PBEsol+DMFT gives MoCo2B4 in Immm a γ_el of 5.166 mJ/(mol K²).

PBEsol+DMFT gives orthorhombic GaFe3Ge2 in Cmmm a γ_el of 131.10 mJ/(mol K²).

PBEsol+DMFT predicts that rhombohedral VHf2S6 in R-3 (at 2 GPa) has a γ_el of 38.799 mJ/(mol K²).

PBEsol+DMFT predicts that hexagonal AuNiSr2P2 in P-6m2 has a γ_el of 5.460 mJ/(mol K²).